Task: estimate the HISS result for InCoMn (space group I4mm) (remark: another spin order may be lower).
Answer: magnetic moment per formula unit 5.55 μB

Q: What does DFT-r2SCAN give for GaIn₅Mg₄ (space group P-1)?
A: The magnetic moment per formula unit is 0.00 μB.

Task: estimate the r²SCAN+U result for Cu₂TlF₄ (space group C2/c).
Answer: magnetic moment per formula unit 0.00 μB

Q: What does DFT-r2SCAN give for GaPd₂Ca₂ (space group C2/c)?
A: The magnetic moment per formula unit is 0.00 μB.

Q: What does DFT-r2SCAN give for bismuth copper oxytelluride (space group P4/nmm)?
A: The magnetic moment per formula unit is 0.00 μB.

Task: estimate the DFT-r2SCAN result for Sc₄Sb₃S (space group Cmmm).
Answer: magnetic moment per formula unit 0.00 μB

Task: estimate the SCAN result for FeTi₂B₆ (space group R-3m) (remark: another spin order may be lower).
Answer: magnetic moment per formula unit 3.93 μB

Q: What does DFT-r2SCAN give for BeHg₂Te₃ (space group Cmc2₁)?
A: The magnetic moment per formula unit is 0.00 μB.

Q: What does DFT (LDA) give for PdMn₂Cr (space group Fm-3m) (remark: doubtful)?
A: The magnetic moment per formula unit is 4.17 μB.

Task: estimate the r²SCAN0 result for TiAl3-type Pd₃Ta.
Answer: magnetic moment per formula unit 0.00 μB

Task: estimate the DFT-PBEsol result for NiPt₂Mg (space group Cmmm).
Answer: magnetic moment per formula unit 0.06 μB

Q: What does DFT-r2SCAN give for PbHgTi₁₀Sb₄ (space group I422)?
A: The magnetic moment per formula unit is 0.00 μB.